First-principles data

(001) SbSe2 surface (C2/m) | HSE06, as a correction to r2SCAN+rVV10 | surface HSE06 ionisation potential (IP) 5.07 eV | surface electron affinity (EA) from the HSE06 hybrid functional 3.88 eV
MgZn2CrN4 (Pmn21), T = 600 K | DFT-r2SCAN | 50% thermal conductivity accumulation frequency at 100 nm grain size 82 1/cm | 90% thermal conductivity accumulation frequency at 100 nm grain size 208 1/cm
C13H17N3O (Cc) | r2SCAN+rVV10 | number of 2p electrons per nitrogen atom in filled states 3.4 | normalized first moment of the occupied N 2p projected density of states about the VBM -3.64 eV
Sr4PBiO (I4mm) | DFT-r2SCAN | electron effective mass m* 0.27 mₑ
Pd3AuBi (P21/m) | DFT-r2SCAN | real part of the relative permittivity at 633 nm -6.8 | ε″(633 nm) 20
Mg3Au4Al2 (C2/m) | DFT-r2SCAN | Au 5d projected DOS at the Fermi level (states/eV per Au atom) 0.057 | Al 3p projected DOS at the Fermi level (states/eV per Al atom) 0.40
Sc2HfMn (P4/mmm) | DFT-PBEsol | longitudinal wave velocity of the polycrystalline aggregate 4.071 km/s | transverse wave speed cT in a polycrystalline solid 2.026 km/s | Debye temperature from elastic wave velocities 253.9 K
Mn3ReN4 (P-43m), double counting: following, kelvin: 600 | r2SCAN+DMFT at 600 K | smaller of the magnetic-ion shares of the valence and conduction band edge states in DMFT, taken as 0 when no gap exists or a wide band sets it 0.00 %
2H-AgInO2 (P63/mmc) | r2SCAN shifted to the HSE06 gap | refractive index for 589 nm light polarised normal to the c axis 2.26 | nc(589 nm) 2.17
LaFe2Al10 (Cmcm) | DFT-r2SCAN | energy above the hull (EAH) 8 meV atom⁻¹ | cohesive energy 4.07 eV/atom | mass density 4.17 g/cc
NaPbVF6 (P-31c) | r2SCAN+U | energy above the hull (EAH) 14 meV atom⁻¹ | mass density 4.81 g/cc | SOC-corrected formation energy -2.918 eV/atom
PrNiGe3 (Cmmm) | DFT-r2SCAN | shear modulus 71.1 GPa | modulus of elasticity in tension 173 GPa | Poisson's ratio (μ) 0.22 | mass density 7.33 g/cc | inverse volume compressibility 100 GPa | universal anisotropy 0.10
Cs2MnNp2Se6 (C2/m) | r2SCAN+rVV10 | abs(CQ) for Mn 4.98 MHz | highest NQR transition frequency for Mn 1.47 MHz
MgNb2O4 (Pbcm) | r2SCAN + SOC | Seebeck coefficient along a at zero doping and T = 900 K 389 μV/K | intrinsic Seebeck coefficient along the c axis at 900 K 343 μV/K
Co3Si5P (P-3m1) | DFT-r2SCAN | shear modulus 62 GPa | modulus of elasticity in tension 167 GPa
Ge4SeTe3 (Cm), Sb_Te (site 2 of 2), 1/9 substitution | DFT-HSE06 | theoretical largest eigenvalue gap in the neighborhood of the Fermi level 0.360 eV | theoretical occupied-unoccupied gap 0.000 eV
ScCoNiSn (F-43m) | DFT-r2SCAN | net magnetic moment μ 0.49 μB/atom
MgAu4Zn2Ga (R-3m) | DFT-r2SCAN | plasma frequency 8.15 eV | Fermi velocity vF (rms) 13.1 ×10⁵ m/s | λ × ρ0 10.1 ×10⁻¹⁶ Ω m² | lowest Drude plasma frequency 7.87 eV | maximum plasma energy ħω_p 8.29 eV | ρλ product along the best axis 9.63 ×10⁻¹⁶ Ω m²
La2Pd3Zn4Ga (P-4m2) | DFT-r2SCAN | mean net atomic charge of La from Bader analysis 1.58 e | mean net atomic charge of Pd from Bader analysis -0.97 e | mean net atomic charge of Zn from Bader analysis 0.00 e | mean net atomic charge of Ga from Bader analysis -0.27 e
rock salt CaO | DFT-r2SCAN | average linear thermal expansion coefficient at 300 K 11.6 ×10⁻⁶ K⁻¹ | average linear CTE (300–1000 K) 13.0 ×10⁻⁶ K⁻¹ | fully quasi-harmonic thermal expansion coefficient at 300 K 12.2 ×10⁻⁶ K⁻¹ | mean Gruneisen coefficient γ(300 K) 1.57 | thermal pressure coefficient γV at 300 K 3.9 MPa/K | zero-point volume expansion 0.83 % of volume; vs lab value: linear thermal expansion coefficient = 14 10⁻⁶/K (ceramic, average), Grüneisen parameter = 1.35 (300 K)
Ir2B3 (C2/m) | DFT-r2SCAN | cell volume per atom 10.1 Å^3/atom
antifluorite Na2O, non-spin-polarized | DFT-r2SCAN | theoretical electronic band gap 2.62 eV
YFeGe2 (Pnma) | DFT-r2SCAN | number of 4d electrons per yttrium atom in filled states 2.2 | occupied Y 4d band center relative to the Fermi level -2.90 eV | number of 3d electrons per iron atom in filled states 6.8 | occupied Fe 3d band center relative to the Fermi level -2.66 eV | number of 4s electrons per germanium atom in filled states 1.3 | occupied Ge 4s band center relative to the Fermi level -9.51 eV
(111) Ca3AlN surface (Pm-3m) | DFT-r2SCAN | γ_surf 0.65 J/m²